Within PET-MAD-S 1.6 (machine-learned potential), tetragonal In2AsBi (P-4m2) is found to have a unit cell volume (Z = 1) of 105.9 Å³.
monoclinic Pd2GeSi (P2_1) was studied in PET-MAD-S 1.6 (machine-learned potential), where its unit cell volume equals 121.5 Å³ and its number of formula units Z equals 2.